vdW-DF2 predicts that Na1 Pt2 Se3 (space group R-3m, no. 166) has a cell volume (hexagonal axes) of 911.0 Å³, a number of formula units Z of 6 and a volume per atom of 25.31 Å³.